Calculated properties

1. Cu2HgGeTeS3 (space group Cm, #8): HSE06 computed band gap 0.85 eV
2. Ni14RhZn (space group Amm2, #38): r2SCAN N(E_F) 1.13 per eV per atom
3. Mo4N3 (space group P6_3/mmc, #194), double counting: following, bands: r2scan, kelvin: 600: r2SCAN+DMFT at 600 K relative DMFT spectral weight of the magnetic ions at the poorer gap edge (taken as 0 for no gap or a gap set by a wide band) 0.00 %
4. TaB2 on diamond(110): r2SCAN interface energy E_int 3.90 J/m²
5. V4Al3 (space group I4/mmm, #139): r2SCAN Drude plasma energy ħΩ_p 3.95 eV, Fermi velocity v_F (rms) 4.10 ×10⁵ m/s, resistivity–mean free path product (ρλ) 13.5 ×10⁻¹⁶ Ω m², min. plasma freq. 1.90 eV, maximum plasma energy ħω_p 4.64 eV, resistivity–mean free path product along the best axis 9.69 ×10⁻¹⁶ Ω m²
6. Se-for-Ge/Si substitution at the NiSi0.5Ge0.5(10-1)/Si0.5Ge0.5(111) heterointerface, 1.88×10¹⁴ per cm²: HSE06 (remark: an idealized interface; the same calculation in r2SCAN failed its lab check) interface segregation energy with respect to a bulk-like site in Si0.5Ge0.5 -2.69 eV, interface segregation energy with respect to a bulk-like site in NiSi0.5Ge0.5 -1.75 eV, ΔE for solute transfer (bulk Si0.5Ge0.5 → bulk NiSi0.5Ge0.5) -0.94 eV, electron Schottky barrier height shift, doped minus undoped -0.09 eV
7. NiCoPd3Al (space group P-6m2, #187): PET-OMat-S (machine-learned potential) C44 19.79 GPa, polycrystalline Poisson's ratio ν (Hill average) 0.379, v_L (polycrystal) 4.794 km s⁻¹, aggregate shear-wave velocity V_S 2.118 km s⁻¹, Debye temperature from elastic constants 297.0 K
8. orthorhombic vanadia (space group Pmmn, #59), Ti_V: r2SCAN+rVV10 with HSE06 band edges (2+/+) level relative to the valence band maximum 1.28 eV, (2+/+) level's depth below the conduction band minimum 1.99 eV, (+/-) level relative to the valence band maximum 1.52 eV, (+/-) level's depth below the conduction band minimum 1.74 eV